melt-quenched amorphous SiC:H (67 at.% Si, 8 at.% C and 25 at.% H, mass density 2.216 g cm⁻³) was studied in r2SCAN+rVV10 (remark: a learned potential made the glass; the alloy has partly unmixed; this method failed its lab check; its conductivities tend to be low), where its thermal conductivity (Allen-Feldman, 300 K) equals 0.632 W/m·K and its heat diffusivity at 300 K equals 0.351 mm²/s.

The (110) face of YbPo in Fm-3m, cubic (top layer YbPo, then YbPo) was studied in r2SCAN+rVV10, where its vacuum work function equals 3.09 eV.